BaLaNO (R3m, rhombohedral) by ωB97X -> calculated lowest direct bandgap 6.668 eV
Ti₈CoCu₃ (P4/mmm, tetragonal) by DFT (r2SCAN) -> density of states at the Fermi level 0.54 per eV per atom
LaMnPdSb2 (P4/nmm) by PBEsol+DMFT -> largest long-lived d-shell local moment in the paramagnetic state 3.292 μ_B, largest equal-time local magnetic moment of any d shell 3.472 μ_B
Co6Al5Ga3 (Pm), Pm order with 50% unlike pairs by DFT (LDA) -> density of states within about 0.4 eV of the Fermi energy 0.703 states/eV per atom
rubidium hexachloroplatinate (Fm3̄m, cubic), chlorine-site sulfur by r²SCAN+rVV10 with HSE06 band edges -> 0–0 transition energy for hole capture starting from charge state -1 2.89 eV, Franck-Condon shift dFC for capture of a hole by a center of charge -1 0.42 eV, average phonon energy for hole capture in charge state -1 20 meV, lower bound on the Huang–Rhys factor S for hole capture in charge state -1 20.5, luminescence band maximum for radiative capture of a hole by the defect with charge -1 2.47 eV
B₇NP₆ (I4̄m2, tetragonal), -1.2% axial strain in the [001] direction by hybrid DFT (HSE06) -> mean ε_trans 0.228 %
Dy₃Ag₄Sn₄ (Immm, orthorhombic) by DFT (r2SCAN) (remark: has imaginary modes; without LO-TO splitting) -> highest-frequency Γ mode without LO–TO splitting 187 cm⁻¹
ordered Ga₀.₂₅Al₀.₇₅As (P4̄3m, cubic), at a temperature of 600 K by DFT (r2SCAN) -> wavenumber below which vibrational modes carry 50% of the heat current 62 cm⁻¹, wavenumber below which vibrational modes carry 90% of the heat current 124 cm⁻¹